First-principles data

RhPt7Bi2Sb2 [No. 139] / DFT (r2SCAN) / states at the Fermi level per eV per atom of its element (Rh 4d): 2.00 / states at the Fermi level per eV per atom of its element (Pt 5d): 0.48 / states at the Fermi level per eV per atom of its element (Bi 6s): 0.045 / states at the Fermi level per eV per atom of its element (Bi 6p): 0.41 / states at the Fermi level per eV per atom of its element (Sb 5s): 0.042 / states at the Fermi level per eV per atom of its element (Sb 5p): 0.39
RaNb2F11 [No. 72] / DFT (r2SCAN) / states at the Fermi level per eV per atom of its element (Ra 6d): 0.007 / states at the Fermi level per eV per atom of its element (Nb 4d): 0.47 / states at the Fermi level per eV per atom of its element (F 2p): 0.025
HfZr2TaN [No. 123] / DFT (r2SCAN) / states at the Fermi level per eV per atom of its element (Hf 5d): 0.43 / states at the Fermi level per eV per atom of its element (Zr 4d): 0.45 / states at the Fermi level per eV per atom of its element (Ta 5d): 0.92 / states at the Fermi level per eV per atom of its element (N 2p): 0.029
SrFePdAl5 [Imm2] / DFT (r2SCAN) / states at the Fermi level per eV per atom of its element (Sr 4d): 0.23 / states at the Fermi level per eV per atom of its element (Fe 3d): 0.93 / states at the Fermi level per eV per atom of its element (Pd 4d): 0.12 / states at the Fermi level per eV per atom of its element (Al 3p): 0.22
Ca4Ag3Ga [No. 123] / DFT (r2SCAN) / states at the Fermi level per eV per atom of its element (Ca 3d): 0.62 / states at the Fermi level per eV per atom of its element (Ag 4d): 0.031 / states at the Fermi level per eV per atom of its element (Ga 4s): 0.037 / states at the Fermi level per eV per atom of its element (Ga 4p): 0.72
Ba2Pd6SnAs [No. 166] / DFT (r2SCAN) / states at the Fermi level per eV per atom of its element (Ba 5d): 0.34 / states at the Fermi level per eV per atom of its element (Pd 4d): 0.25 / states at the Fermi level per eV per atom of its element (Sn 5s): 0.039 / states at the Fermi level per eV per atom of its element (Sn 5p): 0.90 / states at the Fermi level per eV per atom of its element (As 4s): 0.091 / states at the Fermi level per eV per atom of its element (As 4p): 0.25
La5Sn2Sb [No. 140] / DFT (r2SCAN) / states at the Fermi level per eV per atom of its element (La 5d): 0.86 / states at the Fermi level per eV per atom of its element (La 4f): 0.069 / states at the Fermi level per eV per atom of its element (Sn 5s): 0.010 / states at the Fermi level per eV per atom of its element (Sn 5p): 0.17 / states at the Fermi level per eV per atom of its element (Sb 5s): 0.009 / states at the Fermi level per eV per atom of its element (Sb 5p): 0.066
Sc8Ge3Te4Se [R-3m] / DFT (r2SCAN) / states at the Fermi level per eV per atom of its element (Sc 3d): 0.55 / states at the Fermi level per eV per atom of its element (Ge 4s): 0.002 / states at the Fermi level per eV per atom of its element (Ge 4p): 0.061 / states at the Fermi level per eV per atom of its element (Te 5s): 0.001 / states at the Fermi level per eV per atom of its element (Te 5p): 0.056 / states at the Fermi level per eV per atom of its element (Se 4p): 0.031
Ta5Si3N [No. 193] / DFT (r2SCAN) / states at the Fermi level per eV per atom of its element (Ta 5d): 0.49 / states at the Fermi level per eV per atom of its element (Si 3p): 0.067 / states at the Fermi level per eV per atom of its element (N 2p): 0.082
La4AuTe2Se [No. 10] / r2SCAN+rVV10 / states at the Fermi level per eV per atom of its element (La 5d): 1.18 / states at the Fermi level per eV per atom of its element (La 4f): 0.14 / states at the Fermi level per eV per atom of its element (Au 5d): 0.068 / states at the Fermi level per eV per atom of its element (Te 5s): 0.007 / states at the Fermi level per eV per atom of its element (Te 5p): 0.14 / states at the Fermi level per eV per atom of its element (Se 4p): 0.049
AuZn3Ga [P21] / DFT (r2SCAN) / states at the Fermi level per eV per atom of its element (Au 5d): 0.060 / states at the Fermi level per eV per atom of its element (Zn 3d): 0.008 / states at the Fermi level per eV per atom of its element (Ga 4s): 0.084 / states at the Fermi level per eV per atom of its element (Ga 4p): 0.35
Ta2Co3Ga [No. 194] / DFT (r2SCAN) / states at the Fermi level per eV per atom of its element (Ta 5d): 0.85 / states at the Fermi level per eV per atom of its element (Co 3d): 0.64 / states at the Fermi level per eV per atom of its element (Ga 4s): 0.012 / states at the Fermi level per eV per atom of its element (Ga 4p): 0.26
Y3Zn2Ge4 [C2/m] / DFT (r2SCAN) / states at the Fermi level per eV per atom of its element (Y 4d): 0.66 / states at the Fermi level per eV per atom of its element (Zn 3d): 0.014 / states at the Fermi level per eV per atom of its element (Ge 4s): 0.027 / states at the Fermi level per eV per atom of its element (Ge 4p): 0.21
iron monoboride (FeB) [No. 63] / DFT (r2SCAN) / states at the Fermi level per eV per atom of its element (Fe 3d): 0.78 / states at the Fermi level per eV per atom of its element (B 2p): 0.11
Nb2W3B2 [No. 12] / DFT (r2SCAN) / states at the Fermi level per eV per atom of its element (Nb 4d): 0.47 / states at the Fermi level per eV per atom of its element (W 5d): 0.38 / states at the Fermi level per eV per atom of its element (B 2p): 0.057
LaNiPdGe2 [P4/nmm] / DFT (r2SCAN) / states at the Fermi level per eV per atom of its element (La 5d): 0.68 / states at the Fermi level per eV per atom of its element (La 4f): 0.086 / states at the Fermi level per eV per atom of its element (Ni 3d): 0.51 / states at the Fermi level per eV per atom of its element (Pd 4d): 0.43 / states at the Fermi level per eV per atom of its element (Ge 4s): 0.043 / states at the Fermi level per eV per atom of its element (Ge 4p): 0.44